Calculated properties

Crystal  Space group  Case  Functional  Remark  Result
Mo$_4$ZnGeC$_2$  P$\bar{6}$m2, hexagonal  -  PBEsol+DMFT  -  electronic specific-heat coefficient γ 10.280 mJ/(mol K²)
MnCu$_7$  Fm$\bar{3}$m, cubic  -  r2SCAN  -  E above hull 37 meV atom⁻¹; atomisation energy per atom 3.80 eV atom⁻¹; Fermi-level density of states 0.33 per eV per atom; unrenormalized Sommerfeld coefficient γ$_0$ 6.24 mJ/(mol K²); crystal density 8.72 g cm⁻³
Sr$_8$Zn$_2$In  C2/m, monoclinic  -  r2SCAN  -  E above hull 77 meV atom⁻¹; atomisation energy per atom 1.91 eV atom⁻¹; Fermi-level density of states 0.54 per eV per atom; unrenormalized Sommerfeld coefficient γ$_0$ 14.0 mJ/(mol K²); crystal density 3.46 g cm⁻³
EuMn$_2$O$_8$  P$\bar{3}$m1, trigonal  -  r2SCAN+rVV10  -  E above hull 207 meV atom⁻¹; atomisation energy per atom 4.64 eV atom⁻¹; Fermi-level density of states 0.43 per eV per atom; unrenormalized Sommerfeld coefficient γ$_0$ 11.1 mJ/(mol K²); crystal density 4.19 g cm⁻³
NiTeSe$_4$  P$\bar{1}$, triclinic  in the PtTeSe$_4$ lattice  PBEsol+DMFT  -  electronic specific-heat coefficient γ 9.534 mJ/(mol K²)
amorphous Ni$_{45}$Hf$_{31}$P$_{24}$ alloy  -  -  r2SCAN  a learned potential made the glass  DOS(E$_F$) 0.50 per eV per atom; bare linear-in-T coefficient of the electronic specific heat 1.4 ×10⁻⁴ k_B/K per atom
amorphous 57.5SiO$_2$–18.3CaO–9.9MgO–11Na$_2$O–3.3Li$_2$O (mol%)  -  -  r2SCAN+rVV10  a learned potential made the glass  vibrational entropy S$_{vib}$ at 300 K 2.07 k_B per atom; zero-point vibrational energy 86.9 meV atom⁻¹
Co$_2$Pt$_4$AuCu  P4mm, tetragonal  (110) in-plane biaxial strain of +1.5%  PBEsol+DMFT  -  electronic specific-heat coefficient γ 116.40 mJ/(mol K²)
amorphous Sn65In25Ga10 oxide  -  -  r2SCAN+rVV10  a learned potential made the glass  vibrational entropy S$_{vib}$ at 300 K 2.42 k_B per atom; zero-point vibrational energy 67.3 meV atom⁻¹
VCr2CoRh4  I4/mmm  at 1.5 GPa  PBEsol+DMFT  -  electronic specific-heat coefficient γ 64.016 mJ/(mol K²)
YPdIn$_5$  P4/mmm, tetragonal  -  r2SCAN  -  E above hull 9 meV atom⁻¹; atomisation energy per atom 3.40 eV atom⁻¹; Fermi-level density of states 0.40 per eV per atom; unrenormalized Sommerfeld coefficient γ$_0$ 6.58 mJ/(mol K²); crystal density 7.82 g cm⁻³
Hf8Pd3In  P4/mmm  -  r2SCAN  -  E above hull 0.0 meV atom⁻¹; atomisation energy per atom 5.91 eV atom⁻¹; Fermi-level density of states 0.66 per eV per atom; unrenormalized Sommerfeld coefficient γ$_0$ 18.8 mJ/(mol K²); crystal density 12.89 g cm⁻³; formation energy per atom including spin-orbit coupling -0.443 eV atom⁻¹